Within optB86b-vdW, monoclinic H2MgO2 (Cm, No. 8) is found to have a unit cell volume of 155.6 Å³ and a number of formula units Z of 4.
Within r²SCAN+U+rVV10, cubic Cs2CaCoCl6 (Fm-3m, No. 225) is found to have a unit cell volume (Z = 4) of 1097 Å³ and a volume per atom of 27.43 Å³.
Within GGA-PBE, hexagonal KNi2In9 (P6/mmm, No. 191) is found to have a unit cell volume (12 atoms) of 298.4 Å³.
hexagonal Ca3SeC3 (P-6m2, No. 187) was studied in r2SCAN meta-GGA, where its unit cell volume equals 133.7 Å³ and its number of atoms in the cell equals 7.